r2SCAN+U shifted to the HSE06 gap predicts that MnTi(SO4)3 in #161 has a long-wavelength refractive index of 1.75, an electronic dielectric constant of 3.06, a real refractive index (589 nm) of 1.82, a birefringence in the long-wavelength limit of 0.018, a birefringence at a wavelength of 589 nm of 0.028 and an Abbe number V_d of 10.